Calculated properties

compound; symmetry; system; method; remark; result
Ba4PI2Br; P2/m, monoclinic; -; r²SCAN+rVV10; -; "states at the Fermi level per eV per atom of its element (Ba 5d) 0.75; states at the Fermi level per eV per atom of its element (P 3p) 0.046; states at the Fermi level per eV per atom of its element (I 5p) 0.035; states at the Fermi level per eV per atom of its element (Br 4p) 0.028"
CoVLiGe; F-43m, cubic; (100) surface plane; DFT (r2SCAN); -; work function 3.89 eV
TiGe2O6; C2/c; V on Ti's site; hybrid DFT (HSE06); -; "transition level above valence band (+1/0) 2.18 eV; transition level below conduction band (+1/0) 2.94 eV; transition level above valence band (0/-1) 3.26 eV; transition level below conduction band (0/-1) 1.87 eV"
potassium fluoride (100)/bismuth oxyselenide (101) interface; -; -; r²SCAN+rVV10 with HSE06 band edges; -; "valence offset (film less substrate) -3.73 eV; conduction offset (film less substrate) 3.72 eV"
VTi2Si2Ge; Cmmm, orthorhombic; neutral Si-site vacancy (v_Si), periodic cell with 36 atoms; DFT (r2SCAN); -; density of states within about 0.4 eV of the Fermi level 0.643 states/eV per atom
C12H15N3S2; Cc, monoclinic; -; r²SCAN+rVV10; -; "energy above hull 192 meV/atom; cohesive energy 4.66 eV/atom; density 1.44 g/cm³"
niobium(110) on a B-terminated ditantalum boride (001) substrate; -; -; r²SCAN+rVV10; -; "work of separation 5.09 J/m²; work of adhesion (at most twice the metal's surface energy) 4.96 J/m²; contact angle 0 degrees; spacing 1.57 Å"
Ru5NiCo2; I4/mmm, tetragonal; -; SevenNet-0 (machine-learned potential); -; "shear modulus (Hill average) 29.89 GPa; Young's modulus (Hill average) 86.19 GPa; highest zone-centre vibration of the computed cell 234.4 cm⁻¹; energy of mixing from CoNi3 and CoRu3 in the P4/mmm structure -13.30 meV/atom; Poisson's ratio (Hill average) 0.442; longitudinal speed of sound in a polycrystal 5.054 km/s"
C49 HfGe2; -; ε_biax = -1.5% in the (001) plane; PET-MAD-S 1.6 (machine-learned potential); -; lowest optical phonon at the zone centre (negative if imaginary) 80.01 cm⁻¹
Zn3PCl3; Pm, monoclinic; -; DFT (r2SCAN); without LO-TO splitting; highest zone-center phonon frequency 413 cm⁻¹
CeHIBr; P-3m1, trigonal; -; r²SCAN+rVV10; -; "energy above hull 0.0 meV/atom; cohesive energy 3.98 eV/atom; density 5.39 g/cm³; formation energy with spin-orbit coupling -1.571 eV/atom"
chalcopyrite CuInSe2; I-42d; -; DFT (r2SCAN); -; net magnetic moment 0.00 μB per atom